Computed values

formula  symmetry  theory  remark  magnetic moment per formula unit [μB]
TaRhGe  Pnma  r2SCAN+rVV10  -  0.00
alpha-UO₃  P3̄m1  DFT (r2SCAN)  -  0.00
Li2AgVCl6  R3  r2SCAN+U  -  2.0
rhombohedral NaPt₂Bi₃  R3m  DFT (r2SCAN)  -  0.00
orthorhombic La₄AgVO₈  Cmmm  DFT (r2SCAN)  -  0.01
monoclinic Sb₃B₃O₆(BO₃)₂  Cm  DFT-PBE  -  0.00
tetragonal Ta₄RhFe₃  P4/mmm  hybrid DFT (HSE06)  another spin order may be lower  4.92
Na4Eu2SnAs4  Cc  PBE+U  another spin order may be lower  7.00
tetragonal Zn₃Be₃Se₄S₂  I4̄2d  DFT (r2SCAN)  -  0.00
triclinic Cd₃V₄(PO₄)₆  P1̄  r2SCAN+U  -  0.00
tetragonal ThZr₃Bi  I4/mmm  r2SCAN+rVV10  -  0.00
CaLaIn6  Fm-3m  DFT (r2SCAN)  -  0.00
HfMoWTiO8  Pmmm  DFT-PBEsol  another spin order may be lower  2.33
tetragonal BaYCrNiO₅  P4mm  DFT (r2SCAN)  another spin order may be lower  3.01
trigonal Zr₂VSnSe₈  P3̄m1  PBE+D3(BJ)  another spin order may be lower  1.13
cubic Sc₂TcAu  Fm3̄m  DFT (r2SCAN)  -  0.00
tetragonal HfFe₂In  P4/mmm  DFT (r2SCAN)  another spin order may be lower  4.15
tetragonal ZrZnBi₂  I4/mmm  r2SCAN+rVV10  -  0.00
MnRhGe4  I4/mcm  DFT (r2SCAN)  -  0.00
orthorhombic Sr₄SbI₅  Cmmm  r2SCAN+rVV10  -  0.00
tetragonal Fe₄PtMn₄  I4/mmm  mBEEF  another spin order may be lower  27.66
L12 CrNi3  Pm-3m  HSE12s  doubtful: the cell isn't fully relaxed  7.68
Ni9Sn  P4/mmm  DFT (r2SCAN)  the magnetic order is undecided  4.92
trigonal LiAc₆Si₂S₁₄  P3  r2SCAN+rVV10  -  0.77
L12 Fe₃Pt  Pm3̄m  DFT (LDA)  -  8.10
tetragonal YNbCo  P4/nmm  DFT (r2SCAN)  -  0.00
rhombohedral ZnTa₂O₆  R3  DFT (r2SCAN)  -  0.00
cubic Lu₃PS₃  Pm3̄m  DFT (r2SCAN)  -  0.00
triclinic Cu₄O(PO₄)₂  P1̄  DFT (r2SCAN)  -  0.00
monoclinic La₂BN₃  P2₁/c  DFT (r2SCAN)  -  0.00
monoclinic ZrMo₂IrSi₄  Pm  DFT-PBEsol  another spin order may be lower  0.53
orthorhombic BaSc₂Se₄  Cmcm  DFT (r2SCAN)  -  0.00